DFT results

## In₄N₃As (space group Pm)
DFT (r2SCAN) results
density ρ: 6.548 g/cc
mean nearest-neighbour (NN) spacing: 2.221 angstrom
cell length a: 6.078 angstrom
cell parameter along the b axis: 3.688 angstrom
c lattice constant: 6.520 angstrom
cell angle beta (conventional cell): 90.71 deg

## zinc-blende SiGe (space group F-43m), +0.75% uniaxial strain along [110]
Tersoff (force field) results
minimum optical phonon frequency ω_min at the Γ point (imaginary modes negative): 440.9 cm⁻¹

## zinc-blende CdS (space group F-43m), interstitial Cd
hybrid DFT (HSE06) results
remark: further charges may be stable
transition level ε(+/2+) measured from the VBM: 2.00 eV
transition level ε(+/2+) measured down from the CBM: 0.11 eV
transition level ε(0/+) measured from the VBM: 2.08 eV
transition level ε(0/+) measured down from the CBM: 0.03 eV

## C₂H₂BNF₄ (space group P2₁)
hybrid DFT (HSE06) results
theoretical bandgap: 7.92 eV

## Y₃Gd₅O₁₂ (space group I2₁2₁2₁)
hybrid DFT (HSE06) results
theoretical bandgap: 5.30 eV

## ScAl₃(100) [Pm-3m]/BaCu₂S₂(100) [Pnma] junction
r2SCAN+rVV10 results
remark: this method failed a lab check: work of separation
work of separation W_sep: 2.16 J m⁻²

## pyrite-type ZnO₂, H interstitial, assuming phase equilibrium with the bulk decomposition products
r2SCAN with HSE06 band edges results
defect formation enthalpy with the Fermi energy at midgap: 0.32 eV

## FeSiO₃ orthopyroxene
r2SCAN+U results
elastic modulus c44: 49.4 GPa
elastic modulus c55: 64.3 GPa
elastic modulus c66: 62.3 GPa